Simulation summary

compound; space group; method; κ-weighted median phonon MFP (HSE06, BTE, 300 K) [nm]; four-phonon scattering fraction for heat-carrying phonons at 300 K (BTE, HSE06) [%]
CrF3; R-3c; HSE06; 17.6; 7.8